DFT results

Crystal & Symmetry & Theory & Result \\
\hline
rhombohedral perovskite lanthanum orthochromite & - & r2SCAN+U & cell volume (hexagonal axes) 352.8 Å³; number of formula units Z 6 \\
RbK7H2Cl2Br4 & Cm & PET-OMat-S (machine-learned potential) & cell volume 1087 Å³; number of formula units Z 2; volume per atom 33.98 Å³ \\
AgAlSn & F-43m & HSE06 & cell volume (12 atoms) 264.1 Å³ \\
VMnLi10O7 & P3m1 & r2SCAN+U & cell volume 160.7 Å³; number of atoms in the cell 19; volume per atom 8.460 Å³ \\
CuLiSi & Pnma & r2SCAN & cell volume (Z = 4) 168.2 Å³ \\
HgTe5 & P3221 & r2SCAN & cell volume 633.1 Å³; number of atoms in the cell 18 \\
Nb2HfCN2 & I4mm & r2SCAN+D3(BJ)+SOC & cell volume (12 atoms) 134.0 Å³ \\
Sc3Ag2 & P-3m1 & PET-OMat-S (machine-learned potential) & cell volume (5 atoms) 114.6 Å³ \\
Ga6NP2As3 & P3m1 & PET-OMat-S (machine-learned potential) & cell volume (12 atoms) 249.0 Å³ \\
Cd4BeSe2S3 & C2 & PBEsol & cell volume 468.6 Å³; number of formula units Z 2; volume per atom 23.43 Å³ \\
B2 RhY & - & PBEsol & cell volume (Z = 1) 38.72 Å³; volume per atom 19.36 Å³ \\
HfGe2O6 & P42/mnm & PBE & cell volume 194.4 Å³; number of formula units Z 2 \\
AlB2-type TaB2 & P6/mmm & PBEsol & cell volume 27.15 Å³; number of formula units Z 1 \\
CaAgI2Br & C2 & r2SCAN+D3(BJ) & cell volume (20 atoms) 661.7 Å³ \\
Ru2TiP3 & Pnma & r2SCAN+rVV10 & cell volume 337.7 Å³; number of atoms in the cell 24; volume per atom 14.07 Å³ \\
Co2Hf3Ge3 & Cmcm & r2SCAN & cell volume 505.6 Å³; number of formula units Z 4 \\
Fe14Ca4O25 & P321 & r2SCAN+U & cell volume 495.8 Å³; number of atoms in the cell 43; volume per atom 11.53 Å³ \\
La16Ni8O33 & I-4 & r2SCAN & cell volume (114 atoms) 1514 Å³ \\
HfSi17N24 & Pm & r2SCAN & cell volume 449.0 Å³; number of formula units Z 1; volume per atom 10.69 Å³ \\
InGaAsN & P3m1 & PBEsol & cell volume 226.3 Å³; number of atoms in the cell 12 \\
ZrPbCl6 & C2/m & r2SCAN+rVV10 & cell volume 455.7 Å³; number of formula units Z 2 \\
As2TeO8 & P21/c & r2SCAN+rVV10 & cell volume (Z = 4) 499.8 Å³; volume per atom 11.36 Å³ \\
Sc3Na2RbS6 & Cm & HSE12 & cell volume (24 atoms) 528.9 Å³ \\
YSeO3F & P-1 & SevenNet-l3i5+D3(BJ) (machine-learned potential) & cell volume (12 atoms) 201.1 Å³; volume per atom 16.76 Å³ \\